DFT results

Within PBE, BeTiB in Imma, No. 74 is found to have a net moment of 0.00 μB per atom.